Calculated properties

| crystal | space group | functional | remark | total energy with respect to the C2/c structure [meV atom⁻¹] |
|---|---|---|---|---|
| AlKTe<sub>2</sub> | Cccm, No. 66 | r²SCAN+D3(BJ) | doubtful: it includes the strain energy of another functional's geometry | 28.88 |